Computed values

| Compound | Space group | System | Method | Remark | Result |
|---|---|---|---|---|---|
| KInP | P-1 | - | DFT (PBEsol) | doubtful: it relaxed to a cell whose proportions differ from the given one's by over 8% | mean electron mass 0.22 m_e |
| MgPd2Au6 | P42/mnm | - | r2SCAN meta-GGA | - | plasma frequency 5.86 eV; rms Fermi velocity 9.11 ×10⁵ m/s; resistivity times mean free path 14.0 ×10⁻¹⁶ Ω m²; lowest plasma frequency 5.66 eV; highest plasma frequency 5.95 eV; resistivity times mean free path along best axis 13.5 ×10⁻¹⁶ Ω m² |
| MgWPt6 | P4/mmm | - | r2SCAN meta-GGA | - | shear modulus 104 GPa; Young's modulus 274 GPa; Poisson ratio 0.31; density 18.8 g/cm³; hydrostatic bulk modulus 241 GPa; universal anisotropy index 0.40 |
| Sc5Zn24 | I-43m | - | r2SCAN meta-GGA | - | volume 15.5 Å³/atom |
| Cu2TiS3 | P2_1/m | - | r2SCAN+rVV10 | - | mean Bader basin volume (Cu) 12.2 Å³; mean Bader basin volume (Ti) 9.2 Å³; mean Bader basin volume (S) 24.5 Å³ |
| HfVI6 | P-31m | - | DFT-LDA | not the ground state | lowest optical phonon at the zone centre (negative if imaginary) 45.17 cm⁻¹ |
| Na3Sr2YbBi3 | Amm2 | - | r2SCAN+rVV10 | - | nearest neighbours (Na–Bi) 3.11 Å; nearest neighbours (Yb–Bi) 3.32 Å; nearest neighbours (Sr–Bi) 3.50 Å |
| SrPdCuSb2 | I-4m2 | - | r2SCAN meta-GGA | - | reflectance (450 nm) 51 %; reflectance (550 nm) 44 %; reflectance (633 nm) 45 %; reflectance (650 nm) 45 % |
| CaAgAlF6 | P-31c | - | r2SCAN meta-GGA | - | energy above hull 48 meV/atom; cohesive energy 4.89 eV/atom; density 4.00 g/cm³ |
| Y2TiCoSi2 | P-4m2 | - | r2SCAN meta-GGA | - | volume 19.0 Å³/atom |
| I4/mmm La2O2Te(103) on I4/mmm Nd2O2Te(103) | - | - | r2SCAN+rVV10 with HSE06 band edges | 4f levels left out | valence offset (film less substrate) 0.0214 eV; conduction offset (film less substrate) 0.466 eV |
| gamma-Sr2GeSe4 | - | nickel dopant on a germanium site, in the growth regime where the defect forms most readily | r2SCAN+rVV10 with HSE06 band edges | - | formation energy with Fermi level at valence band top (charge +2) 1.34 eV; formation energy with Fermi level at valence band top (charge +1) 1.59 eV; formation energy with Fermi level at valence band top (charge 0) 2.18 eV; formation energy with Fermi level at valence band top (charge -1) 3.14 eV; formation energy with Fermi level at valence band top (charge -2) 5.01 eV; formation energy with Fermi level at valence band top (charge -3) 8.08 eV |